formula & space group & case & method & remark & result \\
\hline
RhYLa & P21/c & - & r²SCAN & - & Drude plasma energy ħΩ_p 2.27 eV; RMS Fermi velocity 2.90 ×10⁵ m/s; ρ0 × λ 29.3 ×10⁻¹⁶ Ω m²; minimum plasma frequency 1.99 eV; largest principal plasma frequency 2.52 eV; ρλ product along the best axis 24.6 ×10⁻¹⁶ Ω m² \\
Pd8VTa2 & C2/m & - & r²SCAN & - & theoretical Eg (with SOC) 0.00 eV \\
La6C2BiSb & Fm-3m & - & r²SCAN & - & V/N 28.2 A^3/atom \\
NbZnF6 & P312 & neutral H interstitial defect (H_{i}), 24-site supercell, all Δμ = 0 relative to the elemental phases & r²SCAN & - & formation energy E_f 0.37 eV \\
V2OF5 & P1 & - & r2SCAN+U and HSE06 & signs depend on the cell's orientation & piezoelectric constant e21 -0.20 C/m2; piezoelectric constant e22 -0.02 C/m2; piezoelectric constant e23 -0.11 C/m2; piezoelectric constant e24 -0.11 C/m2; piezoelectric constant e25 0.22 C/m2; piezoelectric constant e26 0.11 C/m2 \\
Al2Zn3 & Fddd & - & r²SCAN & - & zinc 3d density of states at the Fermi energy per eV per zinc atom 0.010; aluminum 3p density of states at the Fermi energy per eV per aluminum atom 0.29 \\
trirutile MgSb2O6(101) deposited on rhombohedral Al2O3(01-12) & - & - & r2SCAN+rVV10 with HSE06 band edges & - & valence band offset ΔEv (positive if lower in Al2O3) 0.324 eV; conduction band offset ΔEc (positive if lower in Al2O3) -4.60 eV \\
SnY5S4 & I4/m & (110) face, 12.5 Å thin film & HSE & doubtful: it includes the strain energy of another functional's geometry & surface formation energy 0.88 J m⁻² \\
CaCs3Ge2Br9 & P-3m1 & - & r2SCAN+rVV10 & - & V/N 34.4 A^3/atom \\
Ca3Au4Zn7 & C2/m & - & r²SCAN & - & colour parameter L* 88; CIELAB a* -1; b* 5; CIE 1976 a,b chroma 5 \\
IrReMoGe & F-43m & using the MoMnIrGe cell parameters & r²SCAN & - & compression modulus 341 GPa \\
CuFeICl3 & P1 & - & r2SCAN+U+rVV10 & - & energy above the hull (EAH) 109 meV/atom; calculated density 3.61 g/cm³; ΔHf (incl. SOC) -0.721 eV atom⁻¹ \\
Bi2Zn2Sr & I4/mmm & - & SG4 & doubtful: it includes the strain energy of another functional's geometry & E_f -0.29 eV atom⁻¹ \\
C16H12N2O5Pb & C2/c & (010) face, outermost layer 2 O, subsurface 2 H, from the bulk band edges & HSE & - & VBM depth below vacuum 6.38 eV \\
NbFr2SeCl5 & I4mm & - & r²SCAN & - & V/N 33.6 A^3/atom \\
NiGa2TeO6 & C2/c & - & r2SCAN+U & - & distance between the nearest gallium and oxygen atoms 1.82 Å; distance between the nearest tellurium and oxygen atoms 2.00 Å; distance between the nearest nickel and oxygen atoms 2.03 Å \\
IrCoSc & Imma & - & r²SCAN & - & average partial charge on scandium by Bader partitioning 1.60 e; average partial charge on cobalt by Bader partitioning -0.12 e; average partial charge on iridium by Bader partitioning -1.48 e \\
BaAuBi3 & Pmn21 & - & r2SCAN+rVV10 & - & distance between the nearest gold and bismuth atoms 2.82 Å; distance between the nearest barium and bismuth atoms 3.46 Å \\
NiMnTe3 & R-3m & - & r2SCAN+rVV10 & the magnetic order is undecided & magnetic moment per atom 0.69 μ_B/atom \\
Sr3Ir on amorphous HfO2 & - & - & r2SCAN with HSE06 band edges & a learned potential made the glass; doubtful & φBp 4.61 eV \\
Ga2PtRhSr & P4/nmm & - & r²SCAN & - & volume-specific absorption cross-section σ_abs/V of a small sphere in H₂O (400–700 nm) 22 μm²/μm³; volume-specific absorption cross-section σ_abs/V of a small sphere in H₂O (700–1350 nm) 5.3 μm²/μm³ \\
BiBa3Sb2O9 & P-3m1 & - & r²SCAN & - & reflectivity at 450 nm 29 %; reflectivity at 550 nm 14 %; reflectivity at 633 nm 12 %; reflectivity at 650 nm 13 % \\
rutile TaO2 & - & (110) face, outermost layer O, subsurface Ta2O2 & r²SCAN & - & surface relaxation Δz of the outer O atoms (relative to the slab center, outward positive) -0.04 Å \\
Al2Ga3AsSb4 & R3m & - & HSE & - & V/N 27.9 A^3/atom \\
1L WSSe (Se side down)/HfTe2 & - & - & r2SCAN+rVV10 with HSE06 band edges & this method failed a lab check: a barrier's change between two contacts, against spectra & φBn 1.523 eV; φBp 0.407 eV \\
PaOBr3 & C2/m & electrons & r2SCAN+SOC & The electrons are so heavy that they may hop rather than move in bands, which the calculation assumes & S at carrier concentration 1e+18 cm⁻³ and T = 900 K -849 μV/K; S at carrier concentration 1e+19 cm⁻³ and T = 900 K -654 μV/K; S at carrier concentration 1e+20 cm⁻³ and T = 900 K -456 μV/K; S at carrier concentration 1e+21 cm⁻³ and T = 900 K -254 μV/K \\
TaCrRa2O6 & Fm-3m & - & r2SCAN+U & - & magnetic moment per atom 0.00 μ_B/atom \\
Pb2NaICl4 & C2/m & - & HSE & - & theoretical minimum vertical gap between the valence and conduction bands 3.56 eV; theoretical Eg (with SOC) 2.71 eV; theoretical minimum vertical band gap in the presence of SOC 2.83 eV \\
HfScCS & P-3m1 & - & r²SCAN & - & resistivity × MFP, worst axis 362 ×10⁻¹⁶ Ω m² \\
tetragonal AlInP2(100) [zincblende (110)]/rhombohedral AlF3(10-14) interface & - & - & r2SCAN+rVV10 & - & ideal work of separation 1.05 J m⁻²; minimum distance across the interface d_min 1.80 Å; interface dipole -1.49 eV \\
SrScP2O8 & C2/m & - & r²SCAN & - & energy above the hull (EAH) 105 meV/atom; cohesive energy of the solid 5.81 eV atom⁻¹; calculated density 3.24 g/cm³ \\
LaRh5SnP2 & P4/mmm & - & r²SCAN & - & 5d orbital population per La atom (occupied states) 1.9; barycentre of the filled part of the La 5d band referenced to the Fermi energy -2.93 eV; 4f orbital population per La atom (occupied states) 0.2; barycentre of the filled part of the La 4f band referenced to the Fermi energy -2.09 eV; 4d orbital population per Rh atom (occupied states) 8.3; barycentre of the filled part of the Rh 4d band referenced to the Fermi energy -2.81 eV \\